Computed values

| formula | symmetry | functional | remark | total spin moment per formula unit [μB] |
|---|---|---|---|---|
| Fe2MgF6 | No. 12 | r2SCAN+U | - | 4.00 |
| Tb4Y12As15Te | Im-3m | r2SCAN+rVV10 | 4f moments left out | 0.00 |
| Sn4SbSe7 | No. 164 | r2SCAN+rVV10 | - | 0.00 |
| Tl2Rh4MgSc | No. 123 | r²SCAN | - | 0.00 |
| calcium hafnate | No. 63 | r²SCAN | - | 0.00 |
| SnGa2Mn6Si3 | No. 65 | HSE06 | doubtful: it relaxed to a cell whose proportions differ from the given one's by over 8%; another spin order may be lower | 24.36 |
| Sn2Cu2Pt8Y5Lu5Sb8 | No. 82 | r²SCAN | - | 0.00 |
| Ca3NTe | No. 221 | r²SCAN | the magnetic order is undecided | 0.23 |
| SnBeF6 | No. 225 | r2SCAN+rVV10 | - | 0.00 |
| Heusler Rh2MnSn | Fm-3m | HSE06+D3 | - | 5.1 |
| Co5S4Br2 | No. 6 | r2SCAN+rVV10 | - | 2.78 |
| Ti2HfCN2 | No. 71 | r²SCAN | - | 0.00 |
| L10 NiCo | - | r²SCAN | - | 2.55 |
| Ca2Na2NCl3 | No. 164 | r²SCAN | - | 0.00 |
| potassium fluoroborate | No. 63 | r2SCAN+rVV10 | - | 0.00 |
| Cu3Co | No. 12 | HSE06 | another spin order may be lower | 1.99 |